DFT results

crystal, symmetry, theory, unit-cell volume (Z = 4) [Å³]
TbNiCuSi6, Cmcm, DFT-r2SCAN, 568.4